Computed values

formula; space group; system; method; enthalpy of formation [eV per atom]; lab value
Ba2ZnUO6; Fm-3m; -; r²SCAN; -3.02; -
CsLaF4; P4/mmm; -; r2SCAN+rVV10; -4.00; -
TiPtAl₂; P3m1, trigonal; -; PET-MAD-S 1.6 (machine-learned potential); -0.44; -
RbMoN₂; R-3m, rhombohedral; NSP calculation; GGA-PBE; -0.03; -
TiCoBi; F-43m, cubic; -; PET-OMat-S+D3(BJ) (machine-learned potential); -0.32; -
ScSiO₂(PO₄); P1, triclinic; -; r²SCAN; -2.96; -
NiTe; R-3m; -; r2SCAN+rVV10; -0.18; NiTe (P63/mmc): formation enthalpy -0.197 eV/atom (298 K)
KIO4; I41/a; -; r²SCAN; -0.76; formation enthalpy -467.2 kJ/mol, or -0.807 eV/atom (298 K)